DFT results

| formula | space group | theory | relative spread of the superconducting gap Δ_k across the Fermi surface in r2SCAN [%] | ξ_clean (r²SCAN) [nm] | clean-limit London penetration depth (r2SCAN) [nm] | electron–phonon coupling constant times mean square phonon energy in r2SCAN [meV²] | Allen-Dynes logarithmic average frequency ω_ln calculated with the r2SCAN functional [meV] |
|---|---|---|---|---|---|---|---|
| Ho2Ir2Si | C2/c | r2SCAN meta-GGA | 44 | 67 | 87 | 152 | 10.3 |